Calculated properties

crystal & space group & functional & result \\
\hline
La12Ni5Sn & Immm & r²SCAN & unit cell volume 1043 Å³; number of atoms in the cell 36; volume per atom 28.98 Å³ \\
Th$_3$Co$_3$SnPb$_2$ & No. 38 & GGA-PBEsol & cell volume (18 atoms) 378.3 Å³ \\
Li$_5$PaO$_5$ & No. 12 & r²SCAN & cell volume (22 atoms) 252.6 Å³ \\
MnFeNi & No. 156 & GGA-PBE & unit cell volume 31.97 Å³; number of atoms in the cell 3 \\
HfW$_2$Si$_6$ & No. 21 & r²SCAN & unit cell volume (Z = 2) 254.4 Å³ \\
CsK$_2$InBr$_4$ & No. 139 & r²SCAN-L & unit cell volume 627.9 Å³; number of atoms in the cell 16 \\
In3Se3S & R-3m & GGA-PBEsol & cell volume V (hexagonal axes) 1105 Å³; number of formula units Z 6 \\
PbMnInBr5 & C2/c & r²SCAN+U+rVV10 & unit-cell volume 1128 Å³; number of atoms in the cell 32 \\
ordered IrGe$_{0.75}$Si$_{0.25}$ & No. 6 & r²SCAN & volume of the conventional unit cell (8 atoms) 122.2 Å³ \\
CaCNAs & No. 160 & RPBE+SOC & unit cell volume (hexagonal axes) 285.0 Å³; number of formula units Z 3; volume per atom 23.75 Å³ \\
AuAsO$_4$ & No. 82 & MACE-MPA-0 (machine-learned potential) & unit cell volume 176.8 Å³; number of atoms in the cell 12 \\
InS & No. 140 & LDA & conventional cell volume 369.4 Å³; number of formula units Z 8 \\
Sr$_2$CaLaNi$_8$ & No. 160 & MACE-MPA-0 (machine-learned potential) & volume of the unit cell (hexagonal axes) 601.9 Å³; number of atoms in the cell 36 \\
Zn$_2$MoO$_5$ & No. 5 & r²SCAN & cell volume 195.2 Å³; number of formula units Z 2 \\
CdCl$_2$ & No. 58 & GGA-PBEsol & unit cell volume 146.0 Å³; number of atoms in the cell 6 \\
L10 NiPd & P4/mmm & r²SCAN & unit-cell volume 25.80 Å³; number of atoms in the cell 2 \\
Ni$_2$SnAs & No. 59 & MACE-MPA-0 (machine-learned potential) & unit-cell volume 126.9 Å³; number of formula units Z 2 \\
RaMg$_2$Bi$_2$ & No. 164 & r²SCAN+rVV10 & volume of the unit cell 175.8 Å³; number of formula units Z 1 \\
WSb$_2$O$_6$ & No. 42 & r²SCAN+D4 & conventional cell volume (36 atoms) 501.1 Å³ \\
BaV$_2$O$_6$ & No. 14 & r²SCAN & unit-cell volume 239.8 Å³; number of atoms in the cell 18 \\
ZnGeO$_3$ & No. 167 & GGA-PBEsol & cell volume (hexagonal axes) 285.9 Å³; number of atoms in the cell 30 \\
MnFeSi5 & P-1 & r²SCAN & volume of the unit cell 367.4 Å³; number of formula units Z 4 \\
BaZn$_2$MgSi$_2$O$_8$ & No. 147 & BLYP & unit-cell volume 173.7 Å³; number of atoms in the cell 14; volume per atom 12.40 Å³ \\
ordered In$_{0.625}$Ga$_{0.375}$Te & No. 5 & AM05 & unit cell volume 984.3 Å³; number of atoms in the cell 32; volume per atom 30.76 Å³ \\
Ba$_2$H$_2$O$_2$ClBr & No. 156 & r²SCAN & volume of the unit cell (Z = 1) 183.4 Å³; volume per atom 22.92 Å³ \\
hcp Cd & P63/mmc & PET-OMAD-S (machine-learned potential) & conventional cell volume 41.92 Å³; number of atoms in the cell 2; volume per atom 20.96 Å³ \\
Na$_2$H$_2$OSe & No. 6 & GGA-PBEsol & conventional cell volume (Z = 1) 94.35 Å³ \\
SnPb$_3$Ge$_2$Si$_2$ & No. 5 & PET-OMAD-S (machine-learned potential) & conventional cell volume (Z = 2) 471.4 Å³; volume per atom 29.46 Å³ \\
HgPb3Te4 & Pm-3m & GGA-PBEsol & cell volume 255.4 Å³; number of atoms in the cell 8 \\
bronze-phase TiO$_2$ & - & MACE-MPA-0 (machine-learned potential) & unit cell volume 295.3 Å³; number of formula units Z 8 \\
TaTi$_5$ & No. 191 & r²SCAN & unit cell volume 103.4 Å³; number of atoms in the cell 6 \\
Ge$_4$Se$_3$S & No. 221 & rSCAN & cell volume V 172.7 Å³; number of formula units Z 1 \\